{"formula": "Co5 Ta1", "sg": "Cmmm", "xc": "r2SCAN", "formation energy relative to the convex hull [meV per atom]": 62, "cohesive energy per atom [eV atom⁻¹]": 5.27, "DOS at E_F [per eV per atom]": 0.58, "γ_bare [mJ/(mol K²)]": 8.16, "calculated density [g/cm3]": 11.3, "DFT+SOC formation energy [eV atom⁻¹]": -0.010}
{"formula": "PdPt2As", "sg": "Cmcm", "xc": "r2SCAN", "formation energy relative to the convex hull [meV per atom]": 58, "cohesive energy per atom [eV atom⁻¹]": 4.80, "DOS at E_F [per eV per atom]": 0.33, "γ_bare [mJ/(mol K²)]": 3.12, "calculated density [g/cm3]": 14.77, "DFT+SOC formation energy [eV atom⁻¹]": -0.190}
{"formula": "Mn1 Pd1 Se4 V1", "sg": "Cm", "xc": "r2SCAN", "formation energy relative to the convex hull [meV per atom]": 75, "cohesive energy per atom [eV atom⁻¹]": 3.84, "DOS at E_F [per eV per atom]": 0.50, "γ_bare [mJ/(mol K²)]": 8.19, "calculated density [g/cm3]": 6.17}
{"formula": "As4 Cu2 Mg2 Sr3", "sg": "P-3m1", "xc": "r2SCAN", "isochoric molar heat capacity at 50 K [J/(mol K)]": 91, "isochoric molar heat capacity at 100 K [J/(mol K)]": 187, "isochoric molar heat capacity at 200 K [J/(mol K)]": 245, "isochoric molar heat capacity at 298 K [J/(mol K)]": 261, "isochoric molar heat capacity at 600 K [J/(mol K)]": 271, "isochoric molar heat capacity at 1000 K [J/(mol K)]": 273}
{"formula": "V2C", "sg": "Pnma", "xc": "r2SCAN", "formation energy relative to the convex hull [meV per atom]": 0.0, "cohesive energy per atom [eV atom⁻¹]": 6.22, "DOS at E_F [per eV per atom]": 0.27, "γ_bare [mJ/(mol K²)]": 1.89, "calculated density [g/cm3]": 5.85, "lab value": "V2C (hexagonal close-packed, P63/mmc): density = 5.665 g/cm³; VC0.5 (alloy, orthorhombic, Pbcn): Sommerfeld coefficient = 2.27 mJ/(mol K²)"}
{"formula": "K2Ag2Br5", "sg": "P4/mmm", "xc": "r²SCAN+rVV10", "formation energy relative to the convex hull [meV per atom]": 37, "cohesive energy per atom [eV atom⁻¹]": 2.80, "DOS at E_F [per eV per atom]": 0.21, "γ_bare [mJ/(mol K²)]": 4.50, "calculated density [g/cm3]": 4.14}
{"formula": "a-Si–Al–Sr–O (29.4 at.% Si, 3.1 at.% Al, 2.1 at.% Sr and 65.5 at.% O)", "xc": "r²SCAN+rVV10", "remark": "a learned potential made the glass", "lattice vibrational entropy at 300 K [k_B per atom]": 1.76, "zero-point energy per atom [meV per atom]": 101}
{"formula": "C1 Ga1 La1 Ti2", "sg": "P4/mmm", "xc": "PBEsol+DMFT", "electronic heat capacity coefficient [mJ/(mol K²)]": 20.695}
{"formula": "ZnGaAlS4", "sg": "I-4", "xc": "r2SCAN", "isochoric molar heat capacity at 50 K [J/(mol K)]": 33.6, "isochoric molar heat capacity at 100 K [J/(mol K)]": 78.4, "isochoric molar heat capacity at 200 K [J/(mol K)]": 131.6, "isochoric molar heat capacity at 298 K [J/(mol K)]": 151.9, "isochoric molar heat capacity at 600 K [J/(mol K)]": 168.7, "isochoric molar heat capacity at 1000 K [J/(mol K)]": 172.2}
{"formula": "Pd6 Ta1 Zn1", "sg": "P4/mmm", "xc": "r2SCAN", "formation energy relative to the convex hull [meV per atom]": 0.0, "cohesive energy per atom [eV atom⁻¹]": 4.74, "DOS at E_F [per eV per atom]": 0.35, "γ_bare [mJ/(mol K²)]": 6.64, "calculated density [g/cm3]": 12.34, "DFT+SOC formation energy [eV atom⁻¹]": -0.484}
{"formula": "Au3 Sb2 Sn1", "sg": "I4/mmm", "xc": "r2SCAN", "formation energy relative to the convex hull [meV per atom]": 18, "cohesive energy per atom [eV atom⁻¹]": 3.16, "DOS at E_F [per eV per atom]": 0.34, "γ_bare [mJ/(mol K²)]": 4.86, "calculated density [g/cm3]": 11.31, "DFT+SOC formation energy [eV atom⁻¹]": -0.056}
{"formula": "Bi1 La1 O6 Sr2", "sg": "R-3", "xc": "r2SCAN", "isochoric molar heat capacity at 50 K [J/(mol K)]": 55, "isochoric molar heat capacity at 100 K [J/(mol K)]": 115, "isochoric molar heat capacity at 200 K [J/(mol K)]": 183, "isochoric molar heat capacity at 298 K [J/(mol K)]": 212, "isochoric molar heat capacity at 600 K [J/(mol K)]": 239, "isochoric molar heat capacity at 1000 K [J/(mol K)]": 245}
{"formula": "ScMgZr4", "sg": "P21/m", "xc": "r2SCAN", "formation energy relative to the convex hull [meV per atom]": 108, "cohesive energy per atom [eV atom⁻¹]": 4.67, "DOS at E_F [per eV per atom]": 1.33, "γ_bare [mJ/(mol K²)]": 18.78, "calculated density [g/cm3]": 5.15}
{"formula": "Mo1 S8 V2 W1", "sg": "Pmm2", "xc": "PBEsol+DMFT", "electronic heat capacity coefficient [mJ/(mol K²)]": 15.64}
{"formula": "Au1 Cr1 Pd6", "sg": "P4/mmm", "xc": "r2SCAN", "formation energy relative to the convex hull [meV per atom]": 0.0, "cohesive energy per atom [eV atom⁻¹]": 4.05, "DOS at E_F [per eV per atom]": 1.24, "γ_bare [mJ/(mol K²)]": 23.36, "calculated density [g/cm3]": 12.19, "DFT+SOC formation energy [eV atom⁻¹]": -0.117}
{"formula": "Y6Ni2Rh", "sg": "Immm", "xc": "r2SCAN", "formation energy relative to the convex hull [meV per atom]": 38, "cohesive energy per atom [eV atom⁻¹]": 4.75, "DOS at E_F [per eV per atom]": 0.79, "γ_bare [mJ/(mol K²)]": 16.74, "calculated density [g/cm3]": 5.84}
{"formula": "C1 La1 Si2 V2", "sg": "P4/mmm", "xc": "PBEsol+DMFT", "electronic heat capacity coefficient [mJ/(mol K²)]": 11.814}
{"formula": "Ca1 Pt1 Si1", "sg": "P2_1/c", "xc": "r2SCAN", "formation energy relative to the convex hull [meV per atom]": 23, "cohesive energy per atom [eV atom⁻¹]": 5.19, "DOS at E_F [per eV per atom]": 0.21, "γ_bare [mJ/(mol K²)]": 1.47, "calculated density [g/cm3]": 7.33, "DFT+SOC formation energy [eV atom⁻¹]": -1.029}
{"formula": "Heusler ScCu2In", "sg": "Fm-3m", "xc": "PET-OMAD-S (machine-learned potential)", "lowest q = 0 optical phonon frequency ν_opt (minus sign if imaginary) [1/cm]": 118.6, "direction-averaged CLTE at 300 K [×10⁻⁶ K⁻¹]": 16.66, "Grüneisen parameter at 300 K": 2.015, "C_P(T = 300 K) [J/(mol K)]": 98.12, "entropy at 298.15 K [J/(mol K)]": 146.64}
{"formula": "Co1 Mg6 Mn1 O8", "sg": "P4/mmm", "xc": "r²SCAN+U", "vibrational entropy at 50 K [J/(mol K)]": 3, "vibrational entropy at 100 K [J/(mol K)]": 32, "vibrational entropy at 200 K [J/(mol K)]": 141, "vibrational entropy at 298 K [J/(mol K)]": 250, "vibrational entropy at 600 K [J/(mol K)]": 491, "vibrational entropy at 1000 K [J/(mol K)]": 686}
{"formula": "Al1 Co1 Ni1 Ti1", "sg": "F-43m", "xc": "PBEsol+DMFT", "electronic heat capacity coefficient [mJ/(mol K²)]": 13.604}
{"formula": "AgIn with 2/10 of the In sublattice occupied by Ga", "xc": "r2SCAN", "remark": "it fails the test of stability", "reaction volume change ΔV/V_0 (elements → compound) [%]": -4.62, "enthalpy of formation [eV/atom]": 0.0247, "energy with respect to the most stable combination of other phases [eV/atom]": 0.070}
{"formula": "YSc4Ru5", "sg": "P4/mmm", "xc": "r2SCAN", "formation energy relative to the convex hull [meV per atom]": 23, "cohesive energy per atom [eV atom⁻¹]": 5.66, "DOS at E_F [per eV per atom]": 0.78, "γ_bare [mJ/(mol K²)]": 18.3, "calculated density [g/cm3]": 7.60}
{"formula": "Ga3 Pt3 Sc1", "sg": "R-3", "xc": "r2SCAN", "formation energy relative to the convex hull [meV per atom]": 48, "cohesive energy per atom [eV atom⁻¹]": 5.11, "DOS at E_F [per eV per atom]": 0.26, "γ_bare [mJ/(mol K²)]": 4.34, "calculated density [g/cm3]": 12.03, "DFT+SOC formation energy [eV atom⁻¹]": -0.865}
{"formula": "Hf8Co4SnSb3", "sg": "Cm", "xc": "PBEsol+DMFT", "electronic heat capacity coefficient [mJ/(mol K²)]": 28.77}
{"formula": "Nb4FeRu5", "sg": "C2/m", "xc": "r2SCAN", "formation energy relative to the convex hull [meV per atom]": 52, "cohesive energy per atom [eV atom⁻¹]": 6.41, "DOS at E_F [per eV per atom]": 0.48, "γ_bare [mJ/(mol K²)]": 11.3, "calculated density [g/cm3]": 10.18}
{"formula": "Hf4 Pd1 Pt1", "sg": "P4/mmm", "xc": "r2SCAN", "formation energy relative to the convex hull [meV per atom]": 22, "cohesive energy per atom [eV atom⁻¹]": 6.53, "DOS at E_F [per eV per atom]": 0.50, "γ_bare [mJ/(mol K²)]": 7.14, "calculated density [g/cm3]": 14.58, "DFT+SOC formation energy [eV atom⁻¹]": -0.653}
{"formula": "Cu2 S3 Ti1", "sg": "C2/m", "xc": "r2SCAN", "isochoric molar heat capacity at 50 K [J/(mol K)]": 32.4, "isochoric molar heat capacity at 100 K [J/(mol K)]": 75.6, "isochoric molar heat capacity at 200 K [J/(mol K)]": 120.0, "isochoric molar heat capacity at 298 K [J/(mol K)]": 135.0, "isochoric molar heat capacity at 600 K [J/(mol K)]": 145.8, "isochoric molar heat capacity at 1000 K [J/(mol K)]": 148.2}
{"formula": "Co1 Sn1", "sg": "Pm-3m", "case": "using the CoAl cell parameters", "xc": "PBEsol+DMFT", "electronic heat capacity coefficient [mJ/(mol K²)]": 3.696}
{"formula": "Sc3Al2N5", "sg": "I4/mmm", "xc": "PET-OMAD-S (machine-learned potential)", "lowest q = 0 optical phonon frequency ν_opt (minus sign if imaginary) [1/cm]": 142.8, "direction-averaged CLTE at 300 K [×10⁻⁶ K⁻¹]": 11.57, "Grüneisen parameter at 300 K": 2.404, "C_P(T = 300 K) [J/(mol K)]": 191.2, "entropy at 298.15 K [J/(mol K)]": 161.8}
{"formula": "Ba8InSn2", "sg": "Immm", "xc": "r2SCAN", "formation energy relative to the convex hull [meV per atom]": 97, "cohesive energy per atom [eV atom⁻¹]": 2.74, "DOS at E_F [per eV per atom]": 0.44, "γ_bare [mJ/(mol K²)]": 11.3, "calculated density [g/cm3]": 4.94, "DFT+SOC formation energy [eV atom⁻¹]": -0.451}
{"formula": "C1 N3 Sc8", "sg": "R-3m", "xc": "r2SCAN", "formation energy relative to the convex hull [meV per atom]": 25, "cohesive energy per atom [eV atom⁻¹]": 5.74, "DOS at E_F [per eV per atom]": 0.59, "γ_bare [mJ/(mol K²)]": 16.6, "calculated density [g/cm3]": 3.50}